Computed values

orthorhombic Mg₂AgAu₅ intermetallic in Pbam, orthorhombic by DFT-r2SCAN → plasma energy ħω_p 7.22 eV, r.m.s. Fermi speed 11.0 ×10⁵ m/s, ρ0 × λ 10.8 ×10⁻¹⁶ Ω m², lowest plasma frequency ωp 7.12 eV, largest principal plasma frequency 7.38 eV, figure of merit ρλ along the optimal transport axis 10.4 ×10⁻¹⁶ Ω m²
rhombohedral hafnium niobium carbide (HfNbC) in R3m, rhombohedral, at the lattice parameters of TiNbC by DFT (LDA) → calculated bandgap energy 0.00 eV
MgPdGa6 in C2/m by DFT-r2SCAN → electric field gradient Vzz at Mg 1.60 ×10²¹ V/m², asymmetry parameter of the electric field gradient at Mg 0.75, absolute value of the nuclear quadrupole coupling constant of magnesium 7.71 MHz, position of the highest-frequency peak in the magnesium NQR spectrum 2.12 MHz, electric field gradient Vzz at Pd 4.77 ×10²¹ V/m², asymmetry parameter of the electric field gradient at Pd 0.70
cubic calcium lutetium oxide (CaLu₂O₄) in Fd3̄m, cubic by DFT-HSE06 → total magnetic moment per atom 0.00 μ_B/atom
tetragonal palladium indium arsenide (Pd₅InAs) in P4/mmm, tetragonal, (101) surface plane by DFT-r2SCAN → E_vac − EF 4.45 eV
tetragonal copper mercury titanium selenide (Cu₆HgTi₂Se₈) in P4̄m2, tetragonal, temperature: 300, bands: hse06, carriers: electrons, doping: 19 by AMSET without the carriers' screening of phonons (r2SCAN's bands fitted to HSE06's, with spin-orbit coupling) → electron mobility at 300 K (AMSET) 0.0 cm²/Vs, AMSET electron mobility along the second-best axis at 300 K 0.0 cm²/Vs, fraction of electron scattering due to polar phonons in the pure crystal at 300 K 57 %, electron POP scattering rate at 300 K (undoped crystal) 250.4 per ps, μn from AMSET at 300 K and 10¹⁹ electrons/cm³ 0.0 cm²/Vs, n-type electrical conductivity from AMSET at a carrier density of 10¹⁹ cm⁻³ and T = 300 K 0.00 S/cm
Ni3RhO6 in R-3 by r2SCAN+U → heat of formation -0.93 eV/atom
monoclinic AsSBr in P2₁/c, monoclinic by r2SCAN+rVV10 → electron effective mass for density of states calculations 0.83 mₑ, 300 K effective density of conduction-band states NC 1.9e+19 cm^-3, energy separation to the next conduction band 0.05 eV, hole effective mass mh* 2.4 mₑ, mdh* 3.5 mₑ, VB effective density of states at 300 K 1.6e+20 cm^-3
hexagonal Cu₂Sr₂SbP in P6̄m2, hexagonal by DFT-r2SCAN → heat of formation -0.84 eV/atom
triclinic Ge₃PO₄F₃ in P1, triclinic by DFT-r2SCAN → bulk modulus B 13 GPa
orthorhombic scandium cobalt silicide (Sc₂CoSi₂) in Pbam, orthorhombic by DFT-r2SCAN → orbital-resolved DOS at EF for Sc 3d (eV⁻¹ per Sc atom) 0.68, orbital-resolved DOS at EF for Co 3d (eV⁻¹ per Co atom) 0.59, orbital-resolved DOS at EF for Si 3p (eV⁻¹ per Si atom) 0.12
orthorhombic Ba₂PF in Pnma, orthorhombic by DFT-r2SCAN → total magnetic moment per atom 0.00 μ_B/atom
a-Al₀.₄O₀.₆, phosphorus dopant on an aluminum site (P_Al), averaged over sites by DFT-HSE06 (remark: this method failed its lab check; a learned potential made the glass) → (+2/+1) CTL above the VBM 4.05 eV, (+2/+1) CTL below the CBM 1.42 eV, (+1/0) CTL above the VBM 2.28 eV, (+1/0) CTL below the CBM 3.19 eV, (0/-1) CTL above the VBM 5.30 eV, (0/-1) CTL below the CBM 0.16 eV
hexagonal IrZn intermetallic in P6̄m2, hexagonal by DFT-r2SCAN → ρλ figure of merit along the worst transport axis 10.2 ×10⁻¹⁶ Ω m²
orthorhombic bismuth titanium oxide (Bi₂TiO₅) in Cmc2₁, orthorhombic, (110) surface plane, outermost layer Bi, subsurface O by DFT-r2SCAN → γ_surf 0.73 J/m²
trigonal titanium vanadium gallium nitride (TiVGaN) in P3̄m1, trigonal by DFT-r2SCAN → Fermi-level density of states 0.45 per eV per atom
orthorhombic barium neodymium iron oxide (Ba₂Nd₂Fe₄O₁₁) in Cmmm, orthorhombic by r2SCAN+U (on a learned potential's structures, which DFT didn't relax again where its forces were small, with any size correction from that potential's own relaxations) → Em (H_i, 3D) 1.18 eV
1T-ZrSe2 in P-3m1, holes by PBEsol on HSE06 bands + spin-orbit coupling → a-axis conductivity mass at 300 K 0.59 mₑ, transport effective mass in the c direction at 300 K 0.32 mₑ
rhombohedral neptunium americium oxide (NpAm₆O₁₂) in R3̄, rhombohedral by DFT-r2SCAN → root-mean-square displacement of Np along one axis at 0 K 0.025 Å, root-mean-square displacement of Am along one axis at 0 K 0.027 Å, root-mean-square displacement of O along one axis at 0 K 0.059 Å
Cs2ThBr5I in I4mm by vdW-DF-cx → calculated smallest valence-to-conduction band gap at the same k-point 3.711 eV
tetragonal nickel indium carbide (Ni₆In₂C) in P4/mmm, tetragonal by DFT-r2SCAN → volume-normalised absorption cross-section of a small spherical particle in water over 400–700 nm 22 μm²/μm³, volume-normalised absorption cross-section of a small spherical particle in water over 700–1350 nm 5.7 μm²/μm³
orthorhombic Au₂RbPSe₄(010) surface in I222, orthorhombic, 16.0-Å-thick slab by HISS (remark: doubtful: it includes the strain energy of another functional's geometry) → γ_surf 0.08 J/m²
monoclinic CuBa₃Sb₂O₉ in C2/m, monoclinic by DFT-r2SCAN (remark: elastically unstable) → C11 272 GPa, C12 78.9 GPa, C13 75.5 GPa, C22 240 GPa, C23 69.4 GPa, C33 271 GPa
Na3AsF6 in P21/c by DFT-HSE06 → calculated direct band gap 6.01 eV, calculated electronic band gap Eg with SOC included 5.95 eV
CaSn2O4 in Imma by DFT-r2SCAN → calculated bandgap energy 1.84 eV
2D heterostructure MgI₂/WSSe by r2SCAN+rVV10 with HSE06 band edges (remark: this method failed a lab check: barrier for holes) → valence band discontinuity ΔEv (positive if higher in the bottom layer) 1.55 eV
ZnBe3Se4 in P-43m by DFT-r2SCAN → lattice thermal conductivity along the a axis at 300 K from the Boltzmann transport equation with r2SCAN 28.71 W m⁻¹ K⁻¹, lattice thermal conductivity along the b axis at 300 K (BTE, r2SCAN) 28.71 W m⁻¹ K⁻¹, lattice contribution to the c-axis thermal conductivity at 300 K from Boltzmann transport theory at the r2SCAN level 28.71 W m⁻¹ K⁻¹, phonon mean free path at 50% cumulative lattice thermal conductivity at 300 K (BTE, r2SCAN) 166.1 nm, κL (avg., isotopically pure, 300 K, r2SCAN-BTE) 32.96 W m⁻¹ K⁻¹, four-phonon contribution to the total scattering rate of heat-carrying phonons at 300 K (BTE, r2SCAN) 6.4 %
trigonal barium titanium trisulfide in P3m1, trigonal by LAK → heat of formation -1.54 eV/atom
monoclinic titanium tungsten nickel silicide (TiWNi₂Si₂) in P2₁/m, monoclinic, manganese dopant on a nickel site (Mn_Ni) (site 2 of 2), 1-in-8 replacement by DFT-r2SCAN → unit-cell edge length a 6.107 Å, b 3.600 Å, c-axis lattice parameter 6.949 Å, average bond length at the dopant site (4 nearest neighbors) 2.300 Å, change in average atomic volume 0.112 %
alpha-divanadium pentoxide, silicon dopant on a vanadium site (Si_V) by DFT-HSE06 → (+2/+1) CTL above the VBM 1.26 eV, (+2/+1) CTL below the CBM 2.00 eV, (+1/0) CTL above the VBM 1.81 eV, (+1/0) CTL below the CBM 1.45 eV, (0/-1) CTL above the VBM 2.09 eV, (0/-1) CTL below the CBM 1.17 eV
trigonal titanium molybdenum tungsten carbide (Ti₂Mo₃WC₃) in P3m1, trigonal by DFT-PBEsol → cell volume per atom 12.3 Å³/atom
triclinic Sm₃BO₃S₃ in P1̄, triclinic by DFT-r2SCAN → minimum B–O interatomic distance 1.37 Å, minimum Sm–O interatomic distance 2.30 Å, minimum Sm–S interatomic distance 2.80 Å